Simulation summary

monoclinic Gd3Ni2 (No. 12) by r²SCAN => volume of the unit cell (Z = 4) 461.0 Å³
tetragonal InGa3As4 (No. 121) by PBE0 => cell volume 386.6 Å³, number of formula units Z 2, volume per atom 24.16 Å³
tetragonal TiAu2 (No. 129) by PBEsol => conventional cell volume 99.82 Å³, number of formula units Z 2
Zr7TaCo2Ni2 (Cmm2) by r²SCAN => unit cell volume 427.4 Å³, number of atoms in the cell 24, volume per atom 17.81 Å³
AlBNP (R3m) by r2SCAN+D3(BJ) => unit cell volume (hexagonal axes, 12 atoms) 136.0 Å³
TiNbCu4 (F-43m) by LDA => volume of the unit cell (Z = 4) 307.3 Å³
rhombohedral MoPd3Se8 (No. 148) by HSE06 (remark: doubtful: a missing or small moment may come from starting with too little spin, or none) => conventional cell volume (hexagonal axes) 702.6 Å³, number of formula units Z 3
monoclinic BaPbHgO2Cl2 (No. 8) by HSE06 => unit cell volume 335.4 Å³, number of atoms in the cell 14
cubic MgZn3O4 (No. 221) by r²SCAN => conventional cell volume 76.96 Å³, number of formula units Z 1, volume per atom 9.620 Å³
HfW2C2 (R-3m) by r²SCAN => volume of the unit cell (hexagonal axes, 15 atoms) 184.9 Å³
rhombohedral NaBiSe2 (No. 166) by SevenNet-l3i5+D3(BJ) (machine-learned potential) => conventional cell volume (hexagonal axes) 311.0 Å³, number of formula units Z 3
Hf2ZrS4Te2 (P3m1) by optB88-vdW => volume of the unit cell 227.2 Å³, number of atoms in the cell 9
trigonal Cd2SSe (No. 156) by Stillinger-Weber (force field) => unit cell volume 104.9 Å³, number of formula units Z 1
tetragonal UAsTe (No. 139) by r²SCAN => unit cell volume (Z = 4) 312.5 Å³
LaTa7O19 (P-6c2) by r²SCAN => cell volume 676.1 Å³, number of atoms in the cell 54
tetragonal YZrPt (No. 129) by rSCAN => cell volume (Z = 2) 145.5 Å³, volume per atom 24.25 Å³
rhombohedral Sn2Pb3S3Se2 (No. 166) by r2SCAN+SOC => unit cell volume (hexagonal axes) 802.1 Å³, number of atoms in the cell 30
monoclinic CrMn2I6 (No. 12) by r2SCAN+rVV10 => conventional cell volume (Z = 2) 603.1 Å³
RbMg3ZnPAs2 (Pmm2) by LAK => unit-cell volume 197.8 Å³, number of formula units Z 1
trigonal NaCo2InS4 (No. 164) by r2SCAN+rVV10 => unit cell volume 155.0 Å³, number of atoms in the cell 8
monoclinic KLiFeO(PO4) (No. 4) by r²SCAN => cell volume 254.7 Å³, number of formula units Z 2
InSb (Pmmn) by PBE => unit cell volume (Z = 2) 115.4 Å³, volume per atom 28.84 Å³
Mn2FeCoP2 (Pmc21) by r²SCAN => cell volume V 140.2 Å³, number of atoms in the cell 12
tetragonal Ca2MnCoO6 (No. 123) by PBEsol => cell volume V (10 atoms) 102.0 Å³